{"formula": "Ba2MgHfSe5", "sg": "Cmc21", "xc": "r2SCAN+rVV10", "electron effective mass [electron masses]": 0.50}